First-principles data

AlW3O8 (P-1) | harmonic phonons in HSE06 (with PBEsol+U's Born charges) | root-mean-square displacement of O along one axis at 298 K by HSE06 0.068 Å | mean frequency of O's phonons by HSE06 492 cm⁻¹